First-principles data

Q: What does r²SCAN+U give for the (10-1) surface of Mn2O(BO3) (P21/c) (ending in Mn2O3B over O, from the bulk band edges)?
A: The valence band maximum below the vacuum level is 5.08 eV.

Q: What does HSE06 give for the (010) surface of Ga3NP2 (Imm2) (16.4 Å film)?
A: The valence band maximum below the vacuum level is 5.71 eV.

Q: What does HSE06 give for the (0001) surface of CuCoO3 (R-3) (ending in Cu over 3 O, from the bulk band edges)?
A: The valence band maximum below the vacuum level is 6.79 eV.

Task: estimate the r²SCAN+U result for a (01-12)-oriented delafossite CuFeO2 surface (R-3m, No. 166).
Answer: valence band maximum below the vacuum level 5.40 eV

Task: estimate the HSE06 result for a (001)-oriented SmMg2H7 surface (P4_12_12, No. 92) (terminated by H over a half-occupied layer of H, Mg and SmH3, from the bulk band edges) (remark: 4f levels left out).
Answer: valence band maximum below the vacuum level 6.33 eV

Task: estimate the r²SCAN result for a (110)-oriented Sc2Ti2O7 surface (C2/m, No. 12) (terminated by O over O and Sc, from the bulk band edges).
Answer: valence band maximum below the vacuum level 8.02 eV

Q: What does r²SCAN+rVV10 give for the (001) surface of Ca2RuCl6 (C2/m)?
A: The valence band maximum below the vacuum level is 5.78 eV.

Q: What does r²SCAN+rVV10 give for a (10-14)-oriented LuNb6Cl18 surface (R-3, No. 148) (terminated by Cl over Cl, Cl, Cl, Nb and Cl, from the bulk band edges)?
A: The valence band maximum below the vacuum level is 5.81 eV.